When Li(Zn) in 15R-ZnS (3a site, fractional coordinates 0, 0, 0, growth limit where the defect forms most readily) is calculated with r2SCAN with HSE06 band edges (remark: further charges may be stable), the E_f(q = +1, EF = E_VBM) is 1.42 eV, the E_f(q = 0, EF = E_VBM) is 1.10 eV and the E_f(q = -1, EF = E_VBM) is 1.52 eV. We ran r2SCAN meta-GGA on Co4RuGa5 [P4/mmm, tetragonal] and found that its product of resistivity and electron mean free path along the least favourable axis is 30.2 ×10⁻¹⁶ Ω m². When HfNi2Si2 [I4/mmm, tetragonal] is calculated with r2SCAN meta-GGA, the a is 3.722 Å, the c is 9.606 Å, the crystal density is 8.784 g/cc, the average nearest-neighbour interatomic distance is 2.370 Å and the avg. distance from Hf to its 16 NNs is 2.955 Å. When Li on Sr's site in Sr2TaN3 [Cmc21] (in the growth that favours it most) is calculated with r2SCAN with HSE06 band edges (remark: further charges may be stable), the E_f(q = 0, EF = E_VBM) is 2.40 eV and the E_f(q = -1, EF = E_VBM) is 3.14 eV. When Ga3P2As [C2/m, monoclinic] is calculated with RS-DDH, the computed widest DOS gap near the Fermi level EF is 0.976 eV and the computed HOMO-LUMO energy gap ΔEHL is 0.976 eV. When the (11-20) Zn5SSe3Te surface [R3m, rhombohedral] (8.0 Å thick film) is calculated with HSE12, the computed band gap is 3.02 eV. When CdICl2 [P-1] is calculated with r2SCAN+rVV10, the shortest Cd–Cl bond length is 2.58 Å and the closest I–I contact distance is 2.69 Å. We ran r2SCAN meta-GGA on BaLaCuO2(BO3) [P4bm] and found that its stiffness coefficient c11 is 250 GPa, its stiffness coefficient c12 is 89.2 GPa, its stiffness coefficient c13 is 61.0 GPa, its stiffness coefficient c33 is 165 GPa, its stiffness coefficient c44 is 45.6 GPa and its stiffness coefficient c66 is 68.7 GPa. We ran r2SCAN meta-GGA on the (150) Rh2ZnB surface [Cmcm, orthorhombic] and found that its surface formation energy is 1.86 J m⁻². We ran r2SCAN+rVV10 shifted to the HSE06 gap on CsPmSnS3 [P2_1/m, monoclinic] and found that its static index of refraction (electronic only) is 2.41, its high-frequency relative permittivity is 5.82, its n at 589 nm is 2.61, its optical anisotropy Δn in the long-wavelength limit is 0.348, its refractive-index anisotropy at 589 nm is 0.710 and its direct optical absorption onset E_onset at 1 μm⁻¹ is 1.84 eV. When ScSb3S6 [P2_1/m, monoclinic] is calculated with r2SCAN+rVV10, the stiffness coefficient c11 is 51.7 GPa, the stiffness coefficient c12 is 24.3 GPa, the stiffness coefficient c13 is 23.5 GPa, the stiffness coefficient c22 is 112 GPa, the stiffness coefficient c23 is 23.2 GPa and the stiffness coefficient c33 is 38.9 GPa. When H(i) in TaCo3 [P6_3/mmc, hexagonal] is calculated with r2SCAN meta-GGA, the binding energy of a single interstitial H atom is 0.31 eV, the change in cell volume induced by one extra hydrogen atom is 0.9 Å³, the net cell magnetic moment change ΔM for one added H atom is -0.98 Bohr magnetons and the net magnetic moment reduction caused by one added H atom is 0.98 Bohr magnetons. When Li3LaY2Te6 [C2/m, monoclinic] is calculated with r2SCAN+rVV10, the per-atom electron population of the occupied La(5d) states is 1.9, the per-atom electron population of the occupied La(4f) states is 0.2, the barycentre of the filled part of the La 4f band referenced to the valence band edge Ev is -1.15 eV, the per-atom electron population of the occupied Y(4d) states is 1.8, the per-atom electron population of the occupied Te(5s) states is 1.7 and the barycentre of the filled part of the Te 5s band referenced to the valence band edge Ev is -10.28 eV. We ran r2SCAN meta-GGA on Y2InGe2 [P4/mbm] and found that its net magnetization is 0.00 μB/atom. When V(O) in alpha-ZnP2O6 (Wyckoff site 8f, x = 0.15, y = 0.49, z = 0.46) is calculated with r2SCAN with HSE06 band edges (remark: further charges may be stable), the (+2/0) thermodynamic transition level above the valence band edge is 3.04 eV, the (+2/0) thermodynamic transition level below the conduction band edge is 4.04 eV, the (0/-1) thermodynamic transition level above the valence band edge is 5.49 eV, the (0/-1) thermodynamic transition level below the conduction band edge is 1.59 eV, the (-1/-2) thermodynamic transition level above the valence band edge is 5.79 eV and the (-1/-2) thermodynamic transition level below the conduction band edge is 1.29 eV. We ran rigid-ion Morse (force field) on Mg2Zn5O7 [Imm2, orthorhombic] (Imm2 ordering, 48% unlike pairs) and found that its mean atomic volume is 11.8 Å^3/atom. We ran r2SCAN meta-GGA on LaYNpO6 [P-31c, trigonal] and found that its energy above the hull (EAH) is 50 meV/atom, its cohesive energy (E_coh) is 6.76 eV/atom, its crystal density is 6.54 g/cc and its heat of formation with spin-orbit effects included is -3.525 eV/atom. We ran r2SCAN+rVV10 on Cs2Y2ZrSe6 [C2/m, monoclinic] and found that its hole effective mass along [010] is 0.47 m_e, its a-axis hole effective mass is 0.48 m_e and its effective mass of holes along c* is 21 m_e. When Co4NiAl3 [P4mm, tetragonal] (+1.12% [001]/[100] shear strain) is calculated with r2SCAN meta-GGA, the average DOS within approximately ±0.2 eV of the Fermi level is 0.470 states/eV per atom, the spin polarization ratio near the Fermi energy is -26.55 % and the largest on-site spin moment is 2.038 Bohr magnetons. When LaZnSi [Cmcm, orthorhombic] is calculated with DFT (PBEsol), the average DOS within approximately ±0.4 eV of the Fermi level is 0.619 states/eV per atom, the VRH shear modulus G is 61.54 GPa, the VRH-averaged elastic modulus E is 148.5 GPa, the νH is 0.206, the longitudinal acoustic velocity (polycrystalline average) is 5.300 km s⁻¹ and the shear sound speed (polycrystalline) is 3.223 km s⁻¹. When Mg6VH16 [Fm-3m] is calculated with r2SCAN meta-GGA, the largest spin magnetic moment in an atom-centered sphere is 1.21 Bohr magnetons. When Sn2Nb2O7 [C2/m] is calculated with r2SCAN meta-GGA, the mean atomic volume is 14.3 Å^3/atom. We ran r2SCAN+U on K2Na4Fe2O5 [P4_2/mnm, tetragonal] (remark: has imaginary modes; without LO-TO splitting) and found that its highest Γ-point phonon frequency is 730 cm⁻¹. We ran r2SCAN meta-GGA on Ga2AlSn [R-3m] and found that its mean atomic volume is 20.1 Å^3/atom.